Computed values

Calculations on Si (110) covered by Sc5Si3 with r²SCAN yield an interfacial energy γ of 0.72 J/m2.
Calculations on Sn2WMoTe8 (space group P3m1) with r2SCAN+rVV10 yield a DOS near EF (about ±0.4 eV) of 0.359 states/eV per atom.
Calculations on Ag2SiO3 (space group P212121) with r²SCAN (remark: signs depend on the cell's orientation) yield an electronic contribution to the electro-optic coefficient r52 of -0.05 pm/V, an electronic contribution to the electro-optic coefficient r41 of -0.05 pm/V and an electronic contribution to the electro-optic coefficient r63 of -0.05 pm/V.
Calculations on NbW4Ir5 (space group P4/mmm) with r²SCAN yield a real part of the relative permittivity at 633 nm of 7.6 and an imaginary part of the relative permittivity at 633 nm of 30.
With r2SCAN with HSE06's shift, we obtain for melt-quenched amorphous Sn0.53In0.31Al0.16O1.77 (remark: a learned potential made the glass) a n(633 nm) of 2.033.
Calculations on monoclinic Ba4NaB10O18BrF2 (space group P21/c) with HSE06 yield a calculated electronic band gap of 6.3 eV.
Calculations on a (100) slab of cubic NaPF6 (space group Fm-3m) with band alignment in G0W0 (on r2SCAN's bands) yield a G0W0 ionization potential of the most stable surface of 13.54 eV and a depth of the G0W0 conduction band minimum below the vacuum level at the most stable surface of -0.07 eV.
With r2SCAN with HSE06 band edges, we obtain for O vacancy in diopside (CaMgSi2O6) (space group C2/c) (site 8f at 0.14 0.25 0.68) (remark: further charges may be stable) a spectral width of the emission at T = 300 K (e⁻ capture, initial q = +1) of 0.84 eV.
With r²SCAN, we obtain for a (100) slab of tetragonal PtRh2Zr (space group P4/mmm) (outermost layer half a layer of RhPt, subsurface ZrRh) a Δz of surface Rh (positive away from the slab center) of -0.26 angstrom and a Δz of surface Pt (positive away from the slab center) of -0.21 angstrom.
Calculations on rhombohedral Pt3Ca2Si (space group R-3m) with r²SCAN yield a frequency of the lowest Γ-point optical mode (negative values denote imaginary frequencies) of 76.59 1/cm.
With CHGNet 0.3.0 (machine-learned potential), we obtain for tetragonal Pd2GdSi2 (space group I4/mmm) (-3% uniaxial strain along [001]) a V/N of 17 Å³/atom.
With B1WC, we obtain for rhombohedral PtNiF6 (space group R-3) (+1.5% biaxial strain in the (10-10) plane) a highest spin magnetic moment among all atomic sites of 1.761 μB.